First-principles data

When CdHgSeS (space group Cc) is calculated with TPSS (remark: doubtful: it includes the strain energy of another functional's geometry), the energy relative to the composition-weighted average of CdHgSe2 and CdHgS2 in their I-42d forms is 2.743 meV per atom.